Mo2AlAgO8 (P2)
functional: PBE
cell volume V (Z = 1): 137.7 Å³

HgBr2 (P42/nmc)
functional: rev-vdW-DF2
cell volume V: 199.4 Å³
number of formula units Z: 2

ordered Ti$_{2}$Ge$_{0.5}$Si$_{0.5}$C (P-6m2, no. 187)
functional: PET-OMat-S (machine-learned potential)
cell volume V (8 atoms): 105.6 Å³

ZrSc$_{3}$In$_{2}$Al$_{2}$ (I4mm, no. 107)
functional: MS-B86bl
cell volume V (16 atoms): 335.4 Å³
volume per atom: 20.97 Å³